DFT results

Ag1 Na1 O2 (P2₁/c, No. 14) / HSE06 / calculated Eg 2.0 eV
antifluorite Mg₂Sn, cell parameters taken from Mg₂Pb / LDA / calculated Eg 0.0 eV; vs observed: unstrained Mg2Sn (antifluorite, Fm-3m): band gap = 0.21 eV (298 K)
fluorite CdF2 (Fm-3m) / r2SCAN / calculated Eg 3.7 eV; vs observed: band gap = 8.0 eV (approximate value)
Ba1 O3 Ti1 (I4cm, No. 108) / HSE06 / calculated Eg 3.5 eV; vs observed: Ba1 O3 Ti1 (tetragonal, P4mm): band gap = 3.3 eV
PdAs2 (Pnnm) / r2SCAN / calculated Eg 0.0 eV
As1 Nb3 Ru3 Sb2 (P3m1, No. 156) / r2SCAN / calculated Eg 0.5 eV
Be2 F6 Li1 Rb1 (P1, No. 1) / HSE06 / calculated Eg 10.0 eV
O3 S1 (Ama2, No. 40) / HSE06 / calculated Eg 6.6 eV